Calculated properties

According to r2SCAN, CrLa₂O₂Se₂ (P1̄) (300 K) has a lattice thermal conductivity κL of 3.4 W/m·K, an isotope-pure lattice thermal conductivity (LTC) of 3.4 W/m·K, a κ_lat (grain size 100 nm) of 2.5 W/m·K, a thermal diffusivity α (lattice only) of 1.8 mm²/s, an isochoric volumetric heat capacity of 1.85 MJ/(m³ K) and a heat-capacity-weighted anharmonic linewidth (% of frequency) of 2.0. According to r2SCAN+rVV10, ordered BaTe₀.₂Se₀.₈ (Immm) (600 K) has a lattice thermal conductivity (κl) along [100] of 2.5 W/m·K, a κL along b of 2.5 W/m·K and a c-axis lattice thermal conductivity of 2.0 W/m·K. At the r2SCAN+U level, orthorhombic MnYO₃ (300 K) shows a lattice thermal conductivity κL of 5.8 W/m·K, an isotope-pure lattice thermal conductivity (LTC) of 5.8 W/m·K, a κ_lat (grain size 100 nm) of 4.3 W/m·K, a thermal diffusivity α (lattice only) of 2.0 mm²/s, an isochoric volumetric heat capacity of 2.87 MJ/(m³ K) and a heat-capacity-weighted anharmonic linewidth (% of frequency) of 1.9. According to r2SCAN, Ba2B2O5 (P21/c) (at 300 K) has a lattice thermal conductivity κL of 1.6 W/m·K, an isotope-pure lattice thermal conductivity (LTC) of 1.6 W/m·K, a κ_lat (grain size 100 nm) of 1.2 W/m·K, a thermal diffusivity α (lattice only) of 0.87 mm²/s, an isochoric volumetric heat capacity of 1.78 MJ/(m³ K) and a heat-capacity-weighted anharmonic linewidth (% of frequency) of 4.5. According to r2SCAN+rVV10, Ca4MgSe5 (R-3m) (at 600 K) has a lattice thermal conductivity κL of 3.2 W/m·K, an isotope-pure lattice thermal conductivity (LTC) of 3.3 W/m·K, a κ_lat (grain size 100 nm) of 2.7 W/m·K, a thermal diffusivity α (lattice only) of 1.9 mm²/s, an isochoric volumetric heat capacity of 1.66 MJ/(m³ K) and a heat-capacity-weighted anharmonic linewidth (% of frequency) of 4.0. According to r2SCAN+U, MgNi₄O₈ (magnesium nickel oxide) (R3̄m) (600 K) has a lattice thermal conductivity (κl) along [100] of 17 W/m·K, a κL along b of 17 W/m·K and a c-axis lattice thermal conductivity of 6.6 W/m·K. According to r2SCAN+rVV10, Ba2TeS (R-3m) (at 600 K) has a lattice thermal conductivity (κl) along [100] of 1.6 W/m·K, a κL along b of 1.6 W/m·K and a c-axis lattice thermal conductivity of 1.9 W/m·K. At the r2SCAN level, LuTa₇O₁₉ (lutetium tantalum oxide) (P6̄c2) (300 K) shows a lattice thermal conductivity κL of 1.8 W/m·K, an isotope-pure lattice thermal conductivity (LTC) of 1.8 W/m·K, a κ_lat (grain size 100 nm) of 1.6 W/m·K, a thermal diffusivity α (lattice only) of 0.70 mm²/s, an isochoric volumetric heat capacity of 2.53 MJ/(m³ K) and a heat-capacity-weighted anharmonic linewidth (% of frequency) of 5.2. At the r2SCAN level, CuBSe₂ (C2/m) (300 K) (remark: metallic, and in good metals electrons carry most of the heat; the lattice part leaves out scattering by electrons, so may be too high) shows a lattice thermal conductivity κL of 2.0 W/m·K, an isotope-pure lattice thermal conductivity (LTC) of 2.1 W/m·K, a κ_lat (grain size 100 nm) of 1.6 W/m·K, a thermal diffusivity α (lattice only) of 1.0 mm²/s and an isochoric volumetric heat capacity of 1.89 MJ/(m³ K). At the r2SCAN+U+rVV10 level, NiGa₂Cl₈ (nickel gallium chloride) (C2/c) (300 K) shows a lattice thermal conductivity κL of 0.89 W/m·K, an isotope-pure lattice thermal conductivity (LTC) of 0.90 W/m·K, a κ_lat (grain size 100 nm) of 0.77 W/m·K, a thermal diffusivity α (lattice only) of 0.58 mm²/s, an isochoric volumetric heat capacity of 1.55 MJ/(m³ K) and a heat-capacity-weighted anharmonic linewidth (% of frequency) of 3.1.